Computed values

We ran r²SCAN on Co₂NiZn (P4mm) and found that its unscreened intraband plasma energy is 4.53 eV, its lowest principal unscreened plasma frequency is 2.97 eV, its lowest plasmon excitation energy is 12.25 eV, its plasmonic quality factor −ε_1/ε_2 at 633 nm is 0.56, its percentage of solar radiation absorbed by an opaque slab is 30 % and its visible light transmission (VLT) through a 10 nm film is 21 %.